DFT results

Calculations on the neutral H(i) defect in GeSi2 in I41/amd (Ge-rich environment, 30 atoms per supercell) with LDA (remark: doubtful: it includes the strain energy of another functional's geometry) yield a ΔEf of 1.2 eV.

Calculations on the neutral He(i) defect in Cr2Ru in Fd-3m (Ru-rich environment, 24 atoms per supercell) with r²SCAN-L (remark: doubtful: it includes the strain energy of another functional's geometry) yield a ΔEf of 5.1 eV.

With HSE06, we obtain for the neutral V(C) defect (site 3 of 3) in GeSi2C3 in Cm (54-atom simulation cell, with respect to the elemental phases) a ΔEf of 2.8 eV.

Calculations on the neutral N(i) defect in CaScS2 in R-3m (28-atom simulation cell, with respect to the elemental phases) with PET-OMat-S (machine-learned potential) yield a ΔEf of 0.9 eV.

Calculations on the neutral V(Pd) defect in BaPdGe in P213 (Pd-rich regime) with r2SCAN yield a ΔEf of 2.1 eV.

Calculations on the neutral V(Sr) defect in SrH2S2 in P-3m1 (45-atom simulation cell, with respect to the elemental phases) with r²SCAN+rVV10 yield a ΔEf of 8.6 eV.

With LDA, we obtain for the neutral Vac(C) defect (site 3 of 3) in monoclinic V6C5 in C2/m (C-rich environment, 33 atoms per supercell) (remark: doubtful: it includes the strain energy of another functional's geometry) a ΔEf of 1.8 eV.

With PET-OMat-S (machine-learned potential), we obtain for a neutral Ge vacancy in Si4GeSn3 in Amm2 (32-atom cell, from the pure elements) a ΔEf of 1.7 eV.

With PBEsol, we obtain for a neutral O vacancy (4-fold site) in BaSrAl4O8 in P-31m (42-atom cell, from the pure elements) a ΔEf of 6.2 eV.

Calculations on a neutral Ga-on-In antisite (site 1 of 2) in In2Ga4BP7 in Cm (28-atom cell, from the pure elements) with r2SCAN yield a ΔEf of -0.4 eV.

With MS1, we obtain for the neutral Li(i) defect in MgCdHg2Se4 in P3m1 (32-atom simulation cell, with respect to the elemental phases) (remark: doubtful: it includes the strain energy of another functional's geometry) a ΔEf of -0.7 eV.

Calculations on the neutral V(Th) defect in ThRhSn in P-62m (Th-rich regime) with LDA yield a ΔEf of 3.2 eV.

Calculations on a neutral Fe vacancy in ScFe4Ga in F-43m (24-atom cell, from the pure elements) with BEEF-vdW (remark: doubtful: it includes the strain energy of another functional's geometry) yield a ΔEf of 1.7 eV.

Calculations on the neutral V(Y) defect in Th2Zn17-type Y2Fe17 (Y-rich environment, 38 atoms per supercell) with PBEsol yield a ΔEf of 5.4 eV.

With PBEsol, we obtain for the neutral Fe(i) defect in Zr2FePtSb2 in I-42d (24-atom simulation cell, with respect to the elemental phases) a ΔEf of 1.7 eV.

Calculations on the neutral Ca(Ba) defect in BaCa3Pd in I4mm (25-atom simulation cell, with respect to the elemental phases) with WC yield a ΔEf of -0.1 eV.